First-principles data

1. SnS grown at 400 °C (anion share 1) with Na at a doping level of 10^16 cm⁻³: r2SCAN base-10 logarithm of the hole concentration per cm³ 19.78, base-10 logarithm of the equilibrium solubility in cm⁻³ 20.31, dopant chemical potential relative to saturation -0.697 eV